crystal	space group	case	functional	result
Na₃YSc₂S₆	C2/m	-	r2SCAN	electrons per atom (filled shells, Y 4d) 1.8; electrons per atom (filled shells, Sc 3d) 1.6; electrons per atom (filled shells, S 3p) 5.0; band centre from the valence band top (filled shells, S 3p) -1.80 eV
MnN₂Se₂	P3̄m1	-	vdW-DF2	density of states within about 0.2 eV of the Fermi level 0.256 states/eV per atom; spin polarisation near the Fermi level -49.44 %; largest spin moment on one atom 2.815 μB
Zr4NiZn	I422	-	r2SCAN	unscreened plasma energy of free electrons 3.32 eV; least unscreened plasma energy over polarisations 3.09 eV; lowest plasmon 16.48 eV; plasmonic quality −ε1/ε2 at 633 nm 0.43; sunlight absorbed by an opaque piece 34 %; daylight through a 10 nm film 26 %
La6CN3F2	C2/m	-	r2SCAN	plasma frequency 3.90 eV; rms Fermi velocity 5.78 ×10⁵ m/s; resistivity times mean free path 19.3 ×10⁻¹⁶ Ω m²; lowest plasma frequency 3.70 eV; highest plasma frequency 4.08 eV; resistivity times mean free path along best axis 18.5 ×10⁻¹⁶ Ω m²
Ru₃B	Cmcm	-	r2SCAN	bulk modulus 324 GPa
lead sulfide (100)/cubic cadmium sulfide (100) junction	-	-	r2SCAN+rVV10 with HSE06 band edges	valence offset (film less substrate) 1.49 eV
Al₃Ge	Fm3̄m	-	PBEsol	lowest optical phonon at the zone centre (negative if imaginary) 129.6 cm⁻¹
tetragonal barium tungsten oxide	-	electrons as charge carriers	r2SCAN with spin–orbit coupling	Seebeck coefficient at 600 K (doping 1e+18 per cm³) -796 μV/K; Seebeck coefficient at 600 K (doping 1e+19 per cm³) -598 μV/K; Seebeck coefficient at 600 K (doping 1e+20 per cm³) -400 μV/K; Seebeck coefficient at 600 K (doping 1e+21 per cm³) -207 μV/K
ScSbSe	P4/nmm	-	r2SCAN	states at the Fermi level per eV per atom of its element (Sc 3d) 0.80; states at the Fermi level per eV per atom of its element (Sb 5s) 0.033; states at the Fermi level per eV per atom of its element (Sb 5p) 0.26; states at the Fermi level per eV per atom of its element (Se 4p) 0.059
La₇GdO₁₂	I2₁2₁2₁	-	HSE06	calculated least direct gap 5.08 eV
ordered Ga₀.₅Al₀.₅N	Pmc2₁	(001)-plane biaxial strain: -2%	HSE06	calculated smallest direct gap 4.560 eV; energy relative to the unstrained cell 13.73 meV/atom; mean in-plane stress, positive in tension -10.20 GPa
Rb4Au2O	C2/m	(010) surface, 8.7 Å film	HISS+SOC	surface ionization energy 3.30 eV
Ba2AgSn3	Fmmm	-	r2SCAN	plasma frequency 1.23 eV; rms Fermi velocity 2.85 ×10⁵ m/s; resistivity times mean free path 101 ×10⁻¹⁶ Ω m²; lowest plasma frequency 0.93 eV; highest plasma frequency 1.57 eV; resistivity times mean free path along best axis 64.9 ×10⁻¹⁶ Ω m²
Rb₂NaPaTe₄	P2/m	-	r2SCAN+rVV10	rms displacement at 298 K (Pa, a) 0.109 Å; rms displacement at 298 K (Pa, b) 0.093 Å; rms displacement at 298 K (Pa, c) 0.103 Å; rms displacement at 298 K (Te, a) 0.127 Å; rms displacement at 298 K (Te, b) 0.125 Å; rms displacement at 298 K (Te, c) 0.122 Å
La₂Pt₃Ge	R3̄m	-	r2SCAN	net magnetic moment 0.00 μB/atom
CrTi₃Se₆	R3̄	-	r2SCAN	bulk over shear modulus 1.27; longitudinal sound speed 4.52 km/s; transverse sound speed 2.80 km/s; mean sound speed 3.09 km/s; Debye temperature 335 K; minimum lattice thermal conductivity 0.75 W/(m K)